Computed values

Compound  Symmetry  Theory  300 K nanowire resistivity for a square cross section 8 nm on a side [μΩ-cm]
orthorhombic Nb2BC  Cmcm  DFT-PBEsol  33.8